Calculated properties

Q: What does r2SCAN+U+rVV10 give for Ca2VO4 in Cmce?
A: The net magnetization is 0.00 μB/atom.

Task: estimate the PBE result for Y2C (yttrium hypocarbide) in R-3m (pressurized to 4.5 GPa).
Answer: average DOS within approximately ±0.2 eV of the Fermi level 0.908 states/eV per atom and mean magnitude of the group velocity on the Fermi surface 2.345 10⁵ m/s

Q: What does r2SCAN give for Ba2MnTiO6 in R3m?
A: The mass per unit volume is 6.01 g cm⁻³, the formation energy ΔEcp relative to the most competing phases is -8 meV atom⁻¹ and the atomization energy per atom is 5.93 eV per atom.

Q: What does r2SCAN+rVV10 give for PrRh2IrB2 in Cccm?
A: The V/N is 13.5 Å3/atom.